Computed values

r²SCAN run on CsScHf3Zr8N16 (space group P-3m1) finished: total spin moment = 0.00 μB per formula unit
PBE run on MoPO4 (space group Amm2, #38) finished: total spin moment = 0.00 μB per formula unit
LDA run on TiAl (space group Fd-3m) finished: total spin moment = 0.00 μB per formula unit
r2SCAN+rVV10 run on SnBiSb2 (space group R3m, #160) finished: total spin moment = 0.00 μB per formula unit
r2SCAN+rVV10 run on CdInAlS4 (space group I-4, #82) finished: total spin moment = 0.00 μB per formula unit
LDA+SOC run on Fe2Sb2O7 (space group C2/m) (remark: not the ground state) finished: total spin moment = 8.19 μB per formula unit
r2SCAN+rVV10 run on In3SbS2 (space group Cc, #9) finished: total spin moment = 0.00 μB per formula unit
WC run on KRhF6 (space group R-3) (remark: other calculations of this phase find no net moment) finished: total spin moment = 2.0 μB per formula unit
r2SCAN+U run on rhombohedral ferric fluoride finished: total spin moment = 0.00 μB per formula unit
r²SCAN run on Li8Ba3Ca3Si4N12 (space group P2) finished: total spin moment = 0.00 μB per formula unit
PBEsol run on TaTi2VO8 (space group Pmmm, #47) (remark: another spin order may be lower) finished: total spin moment = 1.75 μB per formula unit
r²SCAN run on Mn4InGeC2 (space group P-6m2, #187) finished: total spin moment = 0.00 μB per formula unit
r²SCAN run on NbMn4Al8 (space group I4/mmm, #139) finished: total spin moment = 9.8 μB per formula unit
PBE run on ThGeTe (space group P4/nmm, #129) finished: total spin moment = 0.00 μB per formula unit
r²SCAN run on Ba2YAgO5 (space group P4/mmm, #123) finished: total spin moment = 0.00 μB per formula unit
r²SCAN run on Er3GeN2 (space group P63/mmc, #194) (remark: 4f moments left out) finished: total spin moment = 0.00 μB per formula unit
r2SCAN+rVV10 run on HgTe (space group P42/mnm) finished: total spin moment = 0.00 μB per formula unit
r²SCAN run on LiMo3O6 (space group P6322, #182) finished: total spin moment = 0.00 μB per formula unit
r2SCAN+rVV10 run on AgVTeO5 (space group P21/c, #14) finished: total spin moment = 0.00 μB per formula unit
r2SCAN+rVV10 run on NaY2US6 (space group R3, #146) finished: total spin moment = 1.0 μB per formula unit
RPBE run on YbB6 (ytterbium hexaboride) (space group Pm-3m, #221) finished: total spin moment = 0.00 μB per formula unit
r²SCAN run on chalcopyrite magnesium silicon nitride (space group I-42d, #122) finished: total spin moment = 0.00 μB per formula unit
r²SCAN run on PuSeF (space group P21/m, #11) finished: total spin moment = 0.00 μB per formula unit
r²SCAN run on EuPd2Sb (space group Fm-3m) finished: total spin moment = 0.00 μB per formula unit
r²SCAN run on Hf3AlN (space group Cmcm, #63) finished: total spin moment = 0.00 μB per formula unit
r²SCAN run on alpha-CsPbI3 (space group Pm-3m) finished: total spin moment = 0.00 μB per formula unit
SCAN run on Mg2Al2MnS6 (space group C2/m, #12) (remark: another spin order may be lower) finished: total spin moment = 5.00 μB per formula unit
r²SCAN run on Co3Cd3In4 (space group R-3m, #166) (remark: the magnetic order is undecided) finished: total spin moment = 4.77 μB per formula unit
r2SCAN+rVV10 run on Ta2NiSe4 (space group P-3m1, #164) (remark: the magnetic order is undecided) finished: total spin moment = 0.00 μB per formula unit
r²SCAN run on ZnGaPS (space group Pmm2, #25) finished: total spin moment = 0.00 μB per formula unit
PBE run on Mg4Cr3O13 (space group I-42m, #121) finished: total spin moment = 0.00 μB per formula unit
r²SCAN run on Tl2GeF6 (space group R-3m) finished: total spin moment = 0.00 μB per formula unit